Calculated properties

CsCuUS$_{4}$ [P2$_{1}$/m, monoclinic] | r2SCAN+rVV10 | free-carrier plasma frequency 2.21 eV | v$_{F}$,rms 3.73 ×10⁵ m/s | resistivity–mean free path product (ρλ) 62.5 ×10⁻¹⁶ Ω m² | lowest Drude plasma frequency 0.05 eV | largest principal plasma frequency 3.80 eV | ρ × λ (best axis) 22.6 ×10⁻¹⁶ Ω m²
TaNbVW(110) surface [F$\bar{4}$3m, cubic], 4.5 Å film | r2SCAN | mean distance to the closest neighbouring atom 2.596 angstrom | film thickness (nucleus to nucleus) 2.317 angstrom | shortest interatomic distance d$_{min}$ 2.584 angstrom
CuInS2 [R3m], (11-20) surface, 7.8 Å film | N12-SX | computed direct band gap 1.311 eV [measured: bulk CuInS2 (chalcopyrite, I-42d): band gap = 1.53 eV (300 K)]
KInW$_{2}$O$_{8}$ [P$\bar{3}$m1, trigonal] | r2SCAN | elastic modulus c$_{11}$ 90.9 GPa | elastic modulus c$_{12}$ 43.8 GPa | elastic modulus c$_{13}$ 16.7 GPa | elastic modulus c$_{33}$ 38.6 GPa | elastic modulus c$_{44}$ 13.3 GPa | elastic modulus c$_{14}$ 2.5 GPa
Mo$_{2}$Rh$_{6}$Pt [Fmmm, orthorhombic] | r2SCAN | absorptive part of the interband relative permittivity at 0.5 eV 174 | absorptive part of the interband relative permittivity at 0.75 eV 118 | absorptive part of the interband relative permittivity at 1 eV 90 | absorptive part of the interband relative permittivity at 1.25 eV 75 | absorptive part of the interband relative permittivity at 1.5 eV 58 | absorptive part of the interband relative permittivity at 2 eV 45
Zr$_{2}$S [Pnnm, orthorhombic] | r2SCAN | shear modulus 70.2 GPa | modulus of elasticity in tension 180 GPa | Poisson coefficient 0.28 | ρ 6.36 g/cm³ | inverse volume compressibility 136 GPa | elastic anisotropy (universal index) 0.45
SrLaAgSe$_{3}$ [Cmcm, orthorhombic] | r2SCAN+rVV10 (remark: elastically unstable) | elastic modulus c$_{44}$ -2.7 GPa | elastic modulus c$_{55}$ 25.8 GPa | elastic modulus c$_{66}$ 32.9 GPa
La$_{2}$CuSbS$_{6}$ [P2$_{1}$/c, monoclinic] | r2SCAN | first-neighbor distance r(Cu–S) 2.38 angstrom | first-neighbor distance r(Sb–S) 2.52 angstrom | first-neighbor distance r(La–S) 2.90 angstrom